crystal & symmetry & method & mean distance from Sb to its 2 nearest neighbours [Å] \\
\hline
B4AlSb2PAs2 & Imm2 & DFT (r2SCAN) & 2.258 \\